DFT results

compound	space group	method	result
monoclinic Ru2GeP	P21/m	DFT (r2SCAN)	unit cell volume 111.7 Å³; number of formula units Z 2
trigonal EuRuTeO6	P-31c	DFT (r2SCAN)	unit cell volume 242.6 Å³; number of atoms in the cell 18
monoclinic LuScGa4S8	C2/m	hybrid DFT (HSE06)	unit cell volume 580.1 Å³; number of atoms in the cell 28
MgRh2Si	Fm-3m	HSEsol	unit cell volume 204.9 Å³; number of atoms in the cell 16
orthorhombic KNaAuSb	Amm2	r2SCAN+rVV10	unit cell volume 469.6 Å³; number of formula units Z 4
trigonal CuIrTe2	P3m1	r2SCAN+D4	unit cell volume 90.88 Å³; number of formula units Z 1; volume per atom 22.72 Å³
α-alumina	R-3c	DFT (r2SCAN)	unit cell volume (hexagonal axes, 30 atoms) 254.9 Å³; volume per atom 8.496 Å³
scheelite calcium tungstate	-	PET-OMAD-S (machine-learned potential)	unit cell volume 307.3 Å³; number of formula units Z 4
hexagonal TaNi6Al	P63/mmc	DFT (r2SCAN)	unit cell volume (Z = 2) 183.0 Å³; volume per atom 11.44 Å³
ReO3-type tungsten trioxide	-	hybrid DFT (HSE06)	unit cell volume (Z = 1) 54.11 Å³; volume per atom 13.53 Å³
tetragonal V3Mn20C6	I4/mmm	DFT (r2SCAN)	unit cell volume 613.1 Å³; number of atoms in the cell 58; volume per atom 10.57 Å³
Ti4Co8Ga3Ge	R-3m	DFT (r2SCAN)	unit cell volume (hexagonal axes) 588.5 Å³; number of formula units Z 3
orthorhombic TiV2C3	Immm	DFT (r2SCAN)	unit cell volume (Z = 2) 111.2 Å³
tetragonal Ag8Zn16Al7BO32	I-42m	r2SCANh	unit cell volume 1510 Å³; number of atoms in the cell 128; volume per atom 11.80 Å³
SnSiO4	C2	SevenNet-l3i5 (machine-learned potential)	unit cell volume 462.0 Å³; number of formula units Z 4
trigonal Hf2Ta2TiSe10	P3m1	rev-vdW-DF2	unit cell volume (Z = 1) 343.1 Å³
LaPt4Pb12	Im-3	DFT (LDA)	unit cell volume (Z = 2) 900.0 Å³; volume per atom 26.47 Å³
monoclinic Na2AuCoO4	Pm	SevenNet-0 (machine-learned potential)	unit cell volume 117.8 Å³; number of formula units Z 1; volume per atom 14.73 Å³
Cs2KCuF6	Fm-3m	hybrid DFT (HSE06)	unit cell volume 735.4 Å³; number of atoms in the cell 40
Si4SOSe6	Cm	rVV10	unit cell volume 629.4 Å³; number of atoms in the cell 24; volume per atom 26.22 Å³
hcp silver	-	SCC-DFTB (tight binding)	unit cell volume 38.59 Å³; number of atoms in the cell 2
orthorhombic InGa3AlSb5	Imm2	PBE+D4	unit cell volume (20 atoms) 605.5 Å³; volume per atom 30.27 Å³
orthorhombic Nd2Co2Zn3Sn	Cmcm	DFT-PBE	unit cell volume 633.0 Å³; number of atoms in the cell 32
L12 TaIr3	Pm-3m	optB88-vdW	unit cell volume (4 atoms) 60.80 Å³
tetragonal Sc5Ag4Cd	P4/mmm	DFT (r2SCAN)	unit cell volume (Z = 1) 203.8 Å³; volume per atom 20.38 Å³
monoclinic ordered Si0.5Ge0.125Sn0.375	P2	PET-MAD-S 1.6 (machine-learned potential)	unit cell volume 204.5 Å³; number of atoms in the cell 8
cubic NaSrSb	F-43m	PBEsol+D3	unit cell volume 424.1 Å³; number of atoms in the cell 12
hexagonal tungsten carbide	P63mc	PET-OMat-S (machine-learned potential)	unit cell volume (Z = 6) 154.3 Å³
orthorhombic SiGe	Pmna	DFT (r2SCAN)	unit cell volume 171.1 Å³; number of formula units Z 4; volume per atom 21.39 Å³
PdCoO2 delafossite	-	DFT-PBEsol	unit cell volume (hexagonal axes, 12 atoms) 120.9 Å³
tetragonal Hf4Ru5Sn	P4/mmm	DFT (r2SCAN)	unit cell volume (Z = 1) 167.5 Å³
full-Heusler Ru2MnSi	-	HSE06+D3	unit cell volume (16 atoms) 197.1 Å³